Simulation summary

needle-like SrHfSe3 [Pnma]
functional: r2SCAN+rVV10
density: 6.56 g/cm³
energy above competing phases: 3 meV/atom
cohesive energy: 5.23 eV/atom

monoclinic scandium telluride (Sc5Te2) [#15]
functional: r2SCAN meta-GGA
density: 4.53 g/cm³
energy above competing phases: 127 meV/atom
cohesive energy: 4.19 eV/atom
states at Fermi level: 0.97 per eV per atom

orthorhombic lithium rhenium nitride (Li5ReN4) [#59]
functional: r2SCAN+rVV10
density: 4.32 g/cm³
energy above competing phases: -99 meV/atom
cohesive energy: 4.34 eV/atom

tetragonal intermetallic LaNiRuAl2 [#129]
functional: r2SCAN meta-GGA
density: 6.382 g/cm³
mean distance to the nearest neighbour: 2.592 Å
lattice constant a: 4.409 Å
lattice constant c: 9.441 Å
mean distance from the Al site to its first shell of neighbours: 2.474 Å

In2BiAs [I-42d]
functional: r2SCAN+rVV10
density: 6.54 g/cm³
energy above competing phases: 20 meV/atom
cohesive energy: 2.91 eV/atom
states at Fermi level: 0.00 per eV per atom

TaWB2 [I41md]
functional: r2SCAN meta-GGA
density: 14.92 g/cm³
energy above competing phases: -7 meV/atom
cohesive energy: 7.72 eV/atom
states at Fermi level: 0.29 per eV per atom

orthorhombic barium strontium gold oxide (Ba2Sr3Au2O8) [#42]
functional: HSE06 hybrid DFT
remark: doubtful: two programs disagree under PBEsol
density: 7.290 g/cm³

hexagonal intermetallic ZrRhGa [#189]
functional: r2SCAN meta-GGA
density: 8.63 g/cm³
energy above competing phases: -27 meV/atom
cohesive energy: 5.56 eV/atom
states at Fermi level: 0.51 per eV per atom

rhombohedral manganese ruthenium antimonide (MnRu2Sb) [#166]
functional: DFT (PBEsol)
density: 10.75 g/cm³
mean distance to the nearest neighbour: 2.654 Å
lattice constant a: 4.358 Å
lattice constant c: 10.67 Å
mean distance from the Sb site to its 8 nearest neighbours: 2.669 Å

tetragonal rhenium nitride (ReN2) [#127]
functional: r2SCAN meta-GGA
density: 14.16 g/cm³
energy above competing phases: 634 meV/atom
states at Fermi level: 0.21 per eV per atom

Au8Zn2In [C2/m]
functional: r2SCAN meta-GGA
density: 15.91 g/cm³
mean distance to the nearest neighbour: 2.716 Å
β of the conventional cell: 108.4 °

amorphous Ge21Si15Se64
functional: a learned potential
density: 3.670 g/cm³
number density: 31.572 atoms/nm³
mean coordination: 2.710

amorphous 51ZrO2·35SiO2·14HfO2
functional: r2SCAN+rVV10
remark: a learned potential made the glass
density: 4.89 g/cm³

monoclinic AcSbS3 [#15]
functional: r2SCAN+rVV10
density: 5.54 g/cm³
energy above competing phases: 3 meV/atom
cohesive energy: 4.61 eV/atom

cubic La2NS [#227]
functional: r2SCAN meta-GGA
density: 6.15 g/cm³
energy above competing phases: 10 meV/atom
cohesive energy: 5.89 eV/atom
states at Fermi level: 0.32 per eV per atom

BeO [P42/mnm]
functional: r2SCAN meta-GGA
density: 2.92 g/cm³
energy above competing phases: 15 meV/atom
cohesive energy: 6.28 eV/atom
observed: density = 2.69 g/cm³ (rutile, high-temperature form, above about 2050 C); BeO (P63mc): cohesive energy = 1183.1 kJ/mol (298 K, enthalpy of atomisation at 298.15 K)